{"formula": "WMo3S8", "sg": "Pm", "xc": "PBE+D3(BJ)", "unit cell volume [Å³]": 206.6, "number of formula units Z": 1, "volume per atom [Å³]": 17.22}
{"formula": "LiUBr6", "sg": "C2/c", "xc": "r²SCAN+rVV10", "unit cell volume [Å³]": 993.3, "number of atoms in the cell": 32, "volume per atom [Å³]": 31.04}
{"formula": "Ho5Pr3CoCd3", "sg": "P63mc", "xc": "PBE", "unit cell volume (24 atoms) [Å³]": 671.3, "volume per atom [Å³]": 27.97}
{"formula": "MgScAlO4", "sg": "R3m", "xc": "r²SCAN", "unit cell volume (hexagonal axes) [Å³]": 225.8, "number of atoms in the cell": 21}
{"formula": "Hf4InBi", "sg": "Cmmm", "xc": "r²SCAN", "unit cell volume (12 atoms) [Å³]": 265.8}
{"formula": "La3FeO", "sg": "Pm-3m", "xc": "PBEsol", "unit cell volume (Z = 1) [Å³]": 118.9}
{"formula": "Mg4Te2I3Br", "sg": "Cm", "xc": "PET-OMat-S+D3(BJ) (machine-learned potential)", "unit cell volume [Å³]": 589.8, "number of atoms in the cell": 20, "volume per atom [Å³]": 29.49}
{"formula": "LiSe", "sg": "Cmce", "xc": "r²SCAN", "unit cell volume [Å³]": 312.2, "number of atoms in the cell": 16}
{"formula": "HfRuSi", "sg": "P-6m2", "xc": "MACE-MPA-0 (machine-learned potential)", "unit cell volume (3 atoms) [Å³]": 48.15, "volume per atom [Å³]": 16.05}
{"formula": "Mg2PbO4", "sg": "C2/m", "xc": "PBEsol", "unit cell volume (Z = 2) [Å³]": 170.0}
{"formula": "BaMoO3(SeO3)", "sg": "P3m1", "xc": "r²SCAN+U", "unit cell volume [Å³]": 142.4, "number of atoms in the cell": 9, "volume per atom [Å³]": 15.82}
{"formula": "CaGaAlS4", "sg": "P4/nbm", "xc": "vdW-DF3-opt1", "unit cell volume (Z = 2) [Å³]": 298.3, "volume per atom [Å³]": 21.31}
{"formula": "Ca4CdS5", "sg": "R3m", "xc": "r²SCAN", "unit cell volume (hexagonal axes, 30 atoms) [Å³]": 895.2}
{"formula": "Sr2Ir", "sg": "Fm-3m", "xc": "OFR2", "unit cell volume [Å³]": 367.7, "number of formula units Z": 4}
{"formula": "Sr4YSc7O16", "sg": "Pm", "xc": "PET-OMAD-S (machine-learned potential)", "unit cell volume (28 atoms) [Å³]": 350.7}
{"formula": "Rb2SiF2Cl4", "sg": "C2/m", "xc": "WC", "unit cell volume [Å³]": 437.7, "number of formula units Z": 2}